Formula	Space group	Case	Functional	Remark	Result
tetragonal Sr2PdTiO6	#87	electron transport	r2SCAN+SOC	The undoped crystal's own electrons and holes change the coefficient by 10 μV/K or more up to 10¹⁸ per cm³ at 900 K, and the second set's often at heavier doping and lower temperature too. Those values hang on the gap, and on giving electrons and holes the same relaxation time. r2SCAN usually makes a gap too narrow. HSE06 gives these bands a gap of 2.27 eV	highest power factor over relaxation time (300 K) 25 ×10¹⁰ W/(m K² s); highest power factor over relaxation time (600 K) 61 ×10¹⁰ W/(m K² s); highest power factor over relaxation time (900 K) 91 ×10¹⁰ W/(m K² s)
ZrSiO4	I41/amd	P on Si's site next to interstitial H	DFT (r2SCAN)	-	metastable transition level above valence band (+2/+1) 4.70 eV; metastable transition level above valence band (+1/0) 2.10 eV; metastable transition level above valence band (0/-1) 5.29 eV; metastable transition level above valence band (-1/-2) 4.70 eV
orthorhombic Ta3W	#65	(111) surface plane, outermost layer W, subsurface Ta	DFT (r2SCAN)	-	work function 4.55 eV
monoclinic Cu3SiSe2S2	#5	-	DFT (r2SCAN)	metallic, and in good metals electrons carry most of the heat	bulk over shear modulus 2.74; longitudinal sound speed 5.02 km/s; transverse sound speed 2.49 km/s; mean sound speed 2.79 km/s; Debye temperature 312 K; minimum lattice thermal conductivity 0.78 W/(m K)